Simulation summary

Task: estimate the r²SCAN result for Cd2GeSiP4 [I-4] (remark: without LO-TO splitting).
Answer: highest zone-center phonon frequency 463 cm-1